Calculated properties

tetragonal ordered Cs0.5Rb0.5F [P4/mmm, no. 123] / LDA / mixing energy relative to CsF and RbF in the Fm-3m structure 17.37 meV atom⁻¹